r²SCAN+rVV10 gives monoclinic Y$_5$SiSe$_5$ (C2/m) a plasma energy of 2.85 eV, a root mean square (RMS) electron velocity on the Fermi surface of 6.34 ×10⁵ m/s, a ρ·λ of 39.1 ×10⁻¹⁶ Ω m², a smallest principal plasma frequency of 2.56 eV, a maximum plasma energy ħω_p of 3.22 eV and a ρλ product along the best axis of 31.3 ×10⁻¹⁶ Ω m².
r²SCAN predicts that PdSb2O6 (P42/mnm) (at 300 K) has a lattice component of thermal conductivity (κ$_l$) of 26 W/(m·K), a lattice thermal conductivity κ$_l$ in the absence of isotopic disorder of 27 W/(m·K), a lattice thermal conductivity at a grain size of 100 nm of 14 W/(m·K), a phonon thermal diffusivity D$_{ph}$ of 10 mm²/s, a C$_V$ of 2.61 MJ/(m³ K) and a heat-capacity-weighted anharmonic phonon linewidth as a percentage of frequency of 0.79.
r²SCAN+rVV10 predicts that CsY(SeO3)Cl2 (P21/c) has a highest phonon frequency ω$_{max}$ of 869 cm-1, a highest LO phonon frequency at Γ of 869 cm-1, a phonon band centre of 257 cm-1, a T$_D$ derived from the average phonon frequency of 493 K, a widest gap in the phonon density of states of 140 cm-1 and a ZPVE of 47.8 meV/atom.
r²SCAN+rVV10 shifted to the HSE06 gap gives orthorhombic PbBaSe$_2$ (Pmm2) a calculated energy difference ΔE (absorption onset minus band gap) of 0.13 eV, a photon energy at which the direct absorption coefficient reaches 10 μm⁻¹ of 2.28 eV, a coefficient of direct absorption for 589 nm light of 5.2 per μm and an ideal solar cell efficiency for a 0.5 μm thick absorber with direct absorption only of 26.2 %.
r²SCAN predicts that cubic InZnIrNi (F$\bar{4}$3m) has a Ni 3d partial density of states at the Fermi level per eV per Ni atom of 0.63, an Ir 5d partial density of states at the Fermi level per eV per Ir atom of 0.49, a Zn 3d partial density of states at the Fermi level per eV per Zn atom of 0.010, an In 5s partial density of states at the Fermi level per eV per In atom of 0.038 and an In 5p partial density of states at the Fermi level per eV per In atom of 0.26.
r²SCAN gives monoclinic ZnIrNi$_3$ (P2$_1$/c) a principal component of the electric field gradient at the zinc site of 2.68 ×10²¹ V/m², a (V$_{xx}$ − V$_{yy}$)/V$_{zz}$ at the Zn site of 0.75, a Zn quadrupolar coupling constant C$_Q$ (absolute value) of 7.91 MHz and a highest Zn NQR frequency of 2.18 MHz.
r²SCAN gives Ni12Sn3Si (P4/mmm) a closest Ni–Ni contact distance of 2.42 Å, a minimum nickel–silicon bond distance d$_{min}$ of 2.42 Å and a minimum nickel–tin bond distance d$_{min}$ of 2.58 Å.
PET-MAD-S 1.6 (machine-learned potential) predicts that trigonal Al$_3$IrTi (P3m1) has a single-crystal elastic constant C44 of 48.74 GPa, a Poisson's ratio (Hill) of 0.311, a speed of sound (longitudinal, polycrystalline) of 5.510 km/s, a transverse elastic wave velocity in the polycrystal of 2.885 km/s and a Debye temperature Θ$_D$ from the average sound velocity of 373.1 K.
r²SCAN predicts that orthorhombic Ga$_5$Ni$_2$La (Immm) has a phonon energy at which the cumulative resistivity at 77 K reaches 50% of its total of 12 meV.
G0W0 from r²SCAN gives trigonal Al$_2$Ga$_4$O$_9$ (P$\bar{3}$c1) an electron energy at the onset of rapid impact ionization from G0W0 of 14.3 eV, an electron lifetime τ(E$_c$ + 15 eV) from G_0W_0 of 7.08 fs and a calculated G₀W₀ QP energy gap taken as input to the ionization rates of 6.43 eV.
PBEsol gives orthorhombic GeTi$_3$C$_3$Sn (Amm2) an average DOS within approximately ±0.2 eV of the Fermi level of 0.420 states/eV per atom.
r²SCAN predicts that a tetragonal WCaBa$_2$O$_6$(001) slab (I4/m) (O termination above 2 Ba, from the bulk band edges) has a surface ionization potential of 4.60 eV.